{"formula": "Zn2Ga2Sn", "sg": "#139", "xc": "r²SCAN", "remark": "metallic, and in good metals electrons carry most of the heat", "B/G ratio": 3.52, "P-wave velocity V_P [km s⁻¹]": 3.58, "shear-wave speed c_s [km s⁻¹]": 1.63, "average sound velocity [km s⁻¹]": 1.83, "Debye temperature θ_D [K]": 206, "glass limit of κ_lat [W m⁻¹ K⁻¹]": 0.54}
{"formula": "LaYSeS", "sg": "#160", "case": "neutral selenium vacancy, calculated in a cell of 28 atoms", "xc": "PBEsol", "near-Fermi-level density of states (DOS, window half-width ≈ 0.4 eV) [states/eV per atom]": 0.500}
{"formula": "SrSnTa2O7", "sg": "#119", "case": "n-type carriers", "xc": "r²SCAN with spin–orbit coupling", "remark": "The undoped crystal's own electrons and holes change the coefficient by 10 μV/K or more up to 10¹⁹ per cm³ at 900 K, and the second set's often at heavier doping and lower temperature too. Those values hang on the gap, and on giving electrons and holes the same relaxation time. r2SCAN usually makes a gap too narrow. HSE06 gives these bands a gap of 1.33 eV", "Seebeck coefficient at 600 K and a carrier concentration of 1e+18 cm⁻³ [μV/K]": -549, "Seebeck coefficient at 600 K and a carrier concentration of 1e+19 cm⁻³ [μV/K]": -357, "Seebeck coefficient at 600 K and a carrier concentration of 1e+20 cm⁻³ [μV/K]": -171, "Seebeck coefficient at 600 K and a carrier concentration of 1e+21 cm⁻³ [μV/K]": -37}
{"formula": "Ba4BiAsO8", "sg": "#65", "xc": "r²SCAN", "m_e* [m₀]": 0.52}